{"formula": "Fe2HfTiO6", "sg": "R3", "xc": "MACE-MPA-0 (machine-learned potential)", "unit cell volume (hexagonal axes) [Å³]": 347.1, "number of formula units Z": 3, "volume per atom [Å³]": 11.57}
{"formula": "Se3Sn", "sg": "#139", "xc": "r2SCAN+rVV10", "cell volume (8 atoms) [Å³]": 195.4}